Calculated properties

Q: What does r2SCAN give for Ce2RuAl (space group P63cm)?
A: The nearest neighbours (Ce–Ru) is 2.34 Å and the nearest neighbours (Ru–Al) is 2.67 Å.

Task: estimate the r2SCAN+U result for RbCeZn2Cl8 (space group R-3).
Answer: nearest neighbours (Zn–Cl) 2.18 Å, nearest neighbours (Ce–Cl) 2.78 Å and nearest neighbours (Rb–Cl) 3.72 Å

Q: What does r2SCAN give for BaLaGaO₄ (space group P2₁2₁2₁)?
A: The density is 6.34 g/cm³, the energy above competing phases is -18 meV/atom and the cohesive energy is 5.85 eV/atom.

Task: estimate the r2SCAN result for Zr₂PdPt (space group Amm2).
Answer: states at the Fermi level per eV per atom of its element (Zr 4d) 0.53, states at the Fermi level per eV per atom of its element (Pd 4d) 0.087 and states at the Fermi level per eV per atom of its element (Pt 5d) 0.099

Task: estimate the PET-OMat-S (machine-learned potential) result for LaEu₂Al₆Ge₆ (space group P3̄1m).
Answer: bulk modulus 60 GPa

Q: What does PBEsol give for CoNi₃ (space group P6₃/mmc)?
A: The energy of formation is 0.0 eV per atom.

Task: estimate the RPBE result for the Ti₃AsN (010) surface (space group Cmcm) (slab: large).
Answer: adsorption energy of H by RPBE -0.848 eV

Task: estimate the r2SCAN result for V₃GeN (space group Cmcm).
Answer: longest distance from V to its first shell of neighbours 2.014 Å

Task: estimate the r2SCAN+rVV10 result for LaOI (space group P4/nmm).
Answer: vibrational free energy (50 K) 35 meV/atom, vibrational free energy (100 K) 30 meV/atom, vibrational free energy (200 K) 9 meV/atom, vibrational free energy (298 K) -22 meV/atom, vibrational free energy (600 K) -159 meV/atom and vibrational free energy (1000 K) -400 meV/atom

Q: What does r2SCAN give for AgCu₂MnS₄ (space group I4̄2m) (T = 300 K)?
A: The frequency below which heat is carried in 100 nm grains (50%) is 37 cm-1 and the frequency below which heat is carried in 100 nm grains (90%) is 122 cm-1.

Task: estimate the r2SCAN+rVV10 result for the (11-23) surface of MgTeS3 (space group R3c).
Answer: surface energy 0.5 J/m²

Task: estimate the r2SCAN result for Sr₃Ga₃Ge₂NbO₁₄ (space group P321) (T = 600 K).
Answer: lattice thermal conductivity (a) 1.2 W/(m K), lattice thermal conductivity (b) 1.2 W/(m K) and lattice thermal conductivity (c) 1.5 W/(m K)

Task: estimate the HSE06 result for HgZnSnTe₄ (space group P4̄2₁m).
Answer: theoretical band gap 1.1 eV

Q: What does r2SCAN+rVV10 give for C15H12Ag2N4O6S (space group P-1)?
A: The energy above hull is 445 meV/atom, the cohesive energy is 4.81 eV/atom and the density is 2.34 g/cm³.

Q: What does r2SCAN give for Zr₆PtO (space group P1̄)?
A: The bulk modulus is 114 GPa.

Q: What does HSE06 give for C₁₆H₁₂N₂O₆Zn (space group P1̄)?
A: The theoretical least direct gap is 3.89 eV and the theoretical band gap with spin-orbit coupling is 3.77 eV.